Calculated properties

| Compound | Space group | Case | Method | Remark | Result |
|---|---|---|---|---|---|
| Sr₃MgGe₂ | No. 72 | evaluated at temperature T = 600 K | r²SCAN | - | cubic forces at classical thermal displacements percent of harmonic 27; four phonon percent of heat carrying phonons scattering 15; tunnelling percent of conductivity 23 |
| AgCrZrS₄ | No. 74 | - | r²SCAN | - | elastic constant (C11) 114 GPa; elastic constant (C12) 52.1 GPa; elastic constant (C13) 63.7 GPa; elastic constant (C22) 143 GPa; elastic constant (C23) 68.1 GPa; elastic constant (C33) 96.2 GPa |
| Ni3Pd3Pt | R-3 | - | r²SCAN | - | plasma frequency 4.38 eV; rms Fermi velocity 3.18 ×10⁵ m/s; resistivity times mean free path 11.6 ×10⁻¹⁶ Ω m²; lowest plasma frequency 4.22 eV; highest plasma frequency 4.70 eV; resistivity times mean free path along best axis 10.4 ×10⁻¹⁶ Ω m² |
| Rb₂NaAl₆F₂₁ | No. 5 | Nd_Na | r2SCAN with HSE06 band edges | further charges may be stable; By its imaginary polar vibration the perfect crystal would distort at 0 K, and these numbers are for the undistorted form | zero phonon line (hole capture at charge +1) 7.79 eV; relaxation energy (hole capture at charge +1) 1.48 eV; mean phonon energy (hole capture at charge +1) 60 meV; lower bound on the Huang Rhys factor (hole capture at charge +1) 24.8; classical barrier to nonradiative capture (hole capture at charge +1) 6.71 eV; emission peak if radiative (hole capture at charge +1) 6.31 eV |
| Ca11Fe2N10 | Cm | at 600 K | r²SCAN | - | frequency below which heat is carried (50%) 58 cm-1; frequency below which heat is carried (90%) 199 cm-1 |
| LiTlMg₂Cl₆ | No. 15 | - | r2SCAN+rVV10 | - | field gradient Vzz (Mg) 0.82 ×10²¹ V/m²; field gradient's asymmetry (Mg) 0.77; quadrupole coupling size (Mg) 3.96 MHz; highest NQR line (Mg) 1.09 MHz |
| Hf₃GeC₂ | No. 63 | - | r²SCAN | - | density 11.93 g/cm³; energy above competing phases 145 meV/atom; cohesive energy 7.20 eV/atom; states at Fermi level 0.31 per eV per atom |
| KCoZrS₃ | No. 11 | - | r²SCAN | - | distance to the next valence band of its spin 0.41 eV |
| Cu₂ZnSiS₄ | No. 7 | - | r2SCAN shifted to the HSE06 gap | - | refractive index at long wavelengths 2.49; electronic permittivity 6.20; refractive index at 589 nm 2.62; birefringence at long wavelengths 0.037; birefringence at 589 nm 0.042; Abbe number 15 |
| TaMoCo4 | C2/m | neutral Ta-on-Co antisite (site 3 of 3), 36-atom cell, from the pure elements | r²SCAN | - | formation energy 0.21 eV |
| C26H36CoN2O14 | P-1 | - | r2SCAN+rVV10 shifted to the HSE06 gap | - | onset of direct absorption at 1 per μm 5.84 eV; calculated onset above band gap 1.33 eV; onset of direct absorption at 10 per μm 6.27 eV; direct absorption at 589 nm 0.00 per μm; efficiency of an ideal solar cell 0.5 μm thick by direct absorption 0.0 % |
| film of W (110) on NbN (001) (rock salt type) | - | - | r2SCAN+rVV10 | - | work of separation 3.48 J/m²; work of adhesion (at most twice the metal's surface energy) 3.48 J/m²; contact angle 96.4 degrees; spacing 2.13 Å |
| C12H19NO6 | P21 | - | r2SCAN+rVV10 | - | energy above hull 230 meV/atom; cohesive energy 4.53 eV/atom; density 1.46 g/cm³ |
| TaNiPtZn | F-43m | - | r²SCAN | - | wavelength (dip in reflectance) 490 nm; reflectance (dip in reflectance) 42 % |
| SrIr₃Ge₂ | No. 191 | - | r²SCAN | - | interband ε2 (3 eV) 8.2; interband ε2 (5 eV) 5.9 |
| Al₂B₂N₂SbAs | No. 8 | - | GGA-PBEsol | - | lowest optical phonon at the zone centre (negative if imaginary) 76.08 cm⁻¹ |